1. CuSrBaGe (R3m): r2SCAN meta-GGA formation energy -0.4 eV/atom
2. chalcopyrite silver aluminium sulfide (I-42d): derived from AMSET without the carriers' screening of phonons (r2SCAN's bands fitted to HSE06's, with spin-orbit coupling), and from the phonons' Boltzmann equation (r2SCAN) peak figure of merit with electrons at 600 K for the lattice scaled from 300 K 0.343
3. Zn6CdS7 (R3m): DFT (PBEsol) electron effective mass 0.17 m_e
4. Au8In2Al (Immm): r2SCAN meta-GGA bulk modulus 81 GPa
5. PaHI2 (R3m): r2SCAN+rVV10 formation energy -1.0 eV/atom
6. ZrBa2Se4 (I4/mmm): r2SCAN+rVV10 and r2SCAN electron Frohlich coupling 1.58, electron polaron binding 36 meV, electron polaron mass 0.40 m_e, hole Frohlich coupling 2.72, hole polaron binding 63 meV, hole polaron mass 1.7 m_e
7. PbCs2F2At2 (I4/mmm), at 1.5 GPa: PET-MAD-S 1.6 (machine-learned potential) volume 33 Å³/atom
8. VCs2F6 (Immm): r2SCAN+U rms displacement at 298 K (Cs, a) 0.185 Å, rms displacement at 298 K (Cs, b) 0.173 Å, rms displacement at 298 K (Cs, c) 0.173 Å, rms displacement at 298 K (V, b) 0.156 Å, rms displacement at 298 K (V, c) 0.154 Å
9. NbKRbBr6 (P-31c): r2SCAN+rVV10 mean Bader charge (Rb) 0.86 e, mean Bader charge (K) 0.86 e, mean Bader charge (Nb) 2.00 e, mean Bader charge (Br) -0.62 e
10. ZnLiRbTeS (C2221): PBE0 (remark: doubtful: it includes the strain energy of another functional's geometry) energy of mixing from RbLiZnTe2 and RbLiZnS2 in the I-4m2 structure 22.69 meV/atom
11. ZrSi/c-BN (001) stack: r2SCAN with HSE06 band edges (remark: this method failed its lab check) electron barrier 3.22 eV, hole barrier 2.56 eV
12. NiLuSi3 (Cmmm): r2SCAN meta-GGA absorption of a small sphere in water (400 to 700 nm) 12 μm²/μm³, absorption of a small sphere in water (700 to 1350 nm) 5.5 μm²/μm³
13. LaYCo2Si4 (Amm2): r2SCAN meta-GGA elastic constant (C44) 74.4 GPa, elastic constant (C55) 81.0 GPa, elastic constant (C66) 49.7 GPa
14. Al4Ni2CoFeIr4Zr4 (I-42m), under biaxial strain of +1.5% in the (001) plane: DFT (PBEsol) (remark: doubtful) largest spin moment on one atom 0.962 μB
15. Ga3Ir2La3 (Cmcm): r2SCAN meta-GGA nearest neighbours (Ir–Ga) 2.55 Å, nearest neighbours (La–Ga) 3.09 Å, nearest neighbours (La–Ir) 3.11 Å
16. Zr2AlGe (P21/m): r2SCAN meta-GGA density 6.08 g/cm³, energy above competing phases 24 meV/atom, cohesive energy 5.48 eV/atom, states at Fermi level 0.44 per eV per atom
17. SnZnCuAgTe4 (I-4), at the lattice parameters of AgCuZnGeTe4: HISS computed smallest direct gap 0.790 eV
18. CuGeTe2 (I-42d): the relaxation of a second structure type (r2SCAN) computed change of the functional's gap to the α-NaFeO2-type form 0.00 eV, change of volume to the α-NaFeO2-type form -21.7 %
19. silicon monotelluride (Cmc21), under biaxial strain of -3% in the (010) plane: rev-vdW-DF2 (remark: doubtful: the gap is so narrow that the bands may be crossed or inverted) computed smallest direct gap 0.213 eV
20. Cd2P3Cl (C2/c): r2SCAN meta-GGA highest phonon frequency 470 cm-1, mean phonon frequency 208 cm-1, Debye temperature of the mean phonon frequency 400 K, widest phonon gap 76 cm-1, zero point energy 38.7 meV/atom, isochoric specific heat at 298 K 0.379 J/(g K)
21. LaRh3/ZnO (10-10) stack: r2SCAN meta-GGA interface energy -1.00 J/m²
22. Cs2GeCl2I2 (I4/mmm): DFT-LDA electron effective mass 0.28 m_e
23. CrCoPt2 (P4/mmm): DFT (PBEsol) resistivity at 300 K 7 μΩ cm
24. Al5Pt2Mg (Immm): r2SCAN meta-GGA nearest neighbours (Pt–Al) 2.45 Å, nearest neighbours (Mg–Pt) 2.88 Å
25. C2H6N10 (P-1): r2SCAN+rVV10 shifted to the HSE06 gap refractive index at long wavelengths 1.69, electronic permittivity 2.85, refractive index at 589 nm 1.71, birefringence at long wavelengths 0.346, birefringence at 589 nm 0.365, Abbe number 44
26. Pd4Sr2Ge3As (P-4m2): r2SCAN meta-GGA elastic constant (C11) 141 GPa, elastic constant (C12) 52.6 GPa, elastic constant (C13) 81.9 GPa, elastic constant (C33) 126 GPa, elastic constant (C44) 36.9 GPa, elastic constant (C66) 19.2 GPa
27. RhLi4H4 (I4/m): r2SCAN meta-GGA interband ε2 (0.5 eV) 9.4, interband ε2 (0.75 eV) 9.3, interband ε2 (1 eV) 7.1, interband ε2 (1.25 eV) 3.7, interband ε2 (1.5 eV) 1.4, interband ε2 (2 eV) 0.57
28. Ag2LaCa2 (P4/mbm): r2SCAN meta-GGA states at the Fermi level per eV per atom of its element (Ca 3d) 0.34, states at the Fermi level per eV per atom of its element (La 5d) 1.41, states at the Fermi level per eV per atom of its element (La 4f) 0.097, states at the Fermi level per eV per atom of its element (Ag 4d) 0.027
29. PtCuLa2O6 (C2/m): r2SCAN+U sizes of spin moments (with spin-orbit coupling, Cu) 0.68 μB
30. C12H8N4O (Fdd2): r2SCAN+rVV10 distance to the next valence band 0.00 eV
31. NaGeTaO5 (C2/c), V_O^{0}, 8f (0.2, 0.44, 0.91), under oxygen-rich growth conditions: r2SCAN meta-GGA unrelaxed formation energy 5.22 eV, change of net moment 0.0 μB
32. Sn4Ni4Sr3 (Immm): r2SCAN meta-GGA states at the Fermi level per eV per atom of its element (Sr 4d) 0.43, states at the Fermi level per eV per atom of its element (Ni 3d) 0.73, states at the Fermi level per eV per atom of its element (Sn 5s) 0.031, states at the Fermi level per eV per atom of its element (Sn 5p) 0.62